Computed values

formula  space group  functional  result
Sr2TiSnO6  I4/m  CHGNet 0.3.0 (machine-learned potential)  cell volume (Z = 2) 259.3 Å³; volume per atom 12.97 Å³
AgIn$_3$  P4/mmm, #123  HSE06  unit cell volume 94.52 Å³; number of atoms in the cell 4
Ba$_3$Fe$_2$O$_5$F$_2$  I4/mmm, #139  PBE+U  unit cell volume 367.7 Å³; number of formula units Z 2; volume per atom 15.32 Å³
V$_3$Al$_3$BiSb$_2$  C2, #5  PET-OMat-S (machine-learned potential)  conventional cell volume 314.8 Å³; number of formula units Z 2
SrYb2SbBr3  P4/mmm  r2SCAN+rVV10  conventional cell volume (7 atoms) 231.4 Å³
protactinium(IV) bromide  I4$_1$/amd, #141  PBEsol  unit cell volume 608.2 Å³; number of formula units Z 4; volume per atom 30.41 Å³
Rb$_2$TeBr$_4$  I4/mmm, #139  optB88-vdW  conventional cell volume 530.2 Å³; number of formula units Z 2
CaMn$_3$(P$_2$O$_7$)$_2$  P2$_1$/c, #14  r²SCAN  cell volume 520.1 Å³; number of atoms in the cell 44
Cd$_3$Se$_2$Te  P3m1, #156  Stillinger-Weber (force field)  cell volume V 178.1 Å³; number of formula units Z 1
B2 IrAl  -  M06-SX  cell volume V 26.66 Å³; number of formula units Z 1
SrHfNiAs$_2$  I-4m2, #119  vdW-DF2  unit cell volume (Z = 2) 236.2 Å³
HfSi$_6$C$_2$Ge$_5$  R3m, #160  PBEsol  conventional cell volume (hexagonal axes) 782.1 Å³; number of atoms in the cell 42; volume per atom 18.62 Å³